With HSE, we obtain for SnF2 (C2/m, No. 12) a computed direct band gap of 4.38 eV, a computed E_g^SOC of 4.14 eV and a computed spin-orbit-corrected direct band-gap energy of 4.35 eV.